DFT results

AlSbO4 (space group Cmmm, No. 65) | r2SCAN | mass-specific isochoric heat capacity at 298 K: 0.476 kJ/(kg K)
InAl2PSb2 (space group P3m1, No. 156), (11-20) surface, 4.3 Å film | r2SCAN+SOC | E_vac − E_CBM: 3.62 eV
Ca6GeO8 (space group Fm-3m, No. 225), hole-type charge carriers | r2SCAN + SOC | peak relaxation-time-normalized power factor at room temperature: 37 ×10¹⁰ W/(m K² s) | peak relaxation-time-normalized power factor at 600 K: 55 ×10¹⁰ W/(m K² s) | peak relaxation-time-normalized power factor at 900 K: 55 ×10¹⁰ W/(m K² s)
GaAlO3 (space group Pna2_1, No. 33) | r2SCAN | DOS effective mass of electrons m_de: 0.35 m_0 | hole DOS mass: 13.02 m_0 | smallest splitting between the lowest and next conduction bands near the conduction band minimum: 1.64 eV | m*_e along the lightest axis: 0.35 m_0 | maximum directional electron effective mass: 0.37 m_0 | absolute CBM offset between spin channels: 0.00 eV
Ba2(CN2)Cl2 (space group C2/m, No. 12) | r2SCAN+rVV10 | phonon cut-off frequency ν_max: 2086 cm-1 | highest long-wavelength LO phonon frequency ω_LO: 2086 cm-1 | mean phonon frequency: 340 cm-1 | Debye temperature from the first moment of the phonon density of states: 652 K | widest phononic band gap: 718 cm-1 | zero-point vibrational energy: 63.2 meV per atom
Sc4CoPt2Zn (space group R-3m, No. 166) | r2SCAN | rigidity modulus: 52.0 GPa | modulus of elasticity in tension: 137 GPa | Poisson ratio: 0.31 | mass density: 8.29 g/cc | B: 122 GPa | universal anisotropy: 0.18
YZnAsO (space group P4/nmm, No. 129) | r2SCAN | hole effective mass in the ab plane: 0.29 m_0 | hole effective mass along [001]: 1.9 m_0
CsTl2MoCl6 (space group P21/c) | r2SCAN+U+rVV10 | occupied Mo 4d band center relative to the valence band maximum: -2.88 eV | occupation n_3p per Cl atom: 5.5 | occupied Cl 3p band center relative to the valence band maximum: -2.57 eV
Cd5S4Se (space group I4/m, No. 87) | mBJ | median energy of optical transitions: 5.539 eV
Bi2Ge2O7 (space group C2/m, No. 12) | LDA | average volume per atom: 14.1 A^3/atom
CoPt7Si2 (space group I4/mmm) | LAK | total magnetic moment per atom: 0.30 μB per atom
RbCu2ICl2 (space group P2_1/m, No. 11) | r2SCAN+rVV10 | occupation n_4p per Rb atom: 6.0 | occupied Rb 4p band center relative to the valence band maximum: -10.45 eV | occupation n_3d per Cu atom: 9.8 | occupied Cu 3d band center relative to the valence band maximum: -1.19 eV | occupation n_5p per I atom: 5.4 | occupied I 5p band center relative to the valence band maximum: -3.27 eV
Sr3Cu2O5 (space group Immm, No. 71) | PBEsol | average volume per atom: 13.7 A^3/atom
CsYCdSe3 (space group Cmcm) | r2SCAN+rVV10 | electron effective mass along a: 0.30 m_0 | electron effective mass along the c axis: 1.2 m_0 | b-axis electron effective mass: 1.2 m_0
RbKPu2Cl8 (space group P2/m) | r2SCAN+rVV10 | heat of formation: -2.38 eV per atom
ErWO4Cl (space group C2/m) | r2SCAN (remark: elastically unstable) | mass density: 6.30 g/cc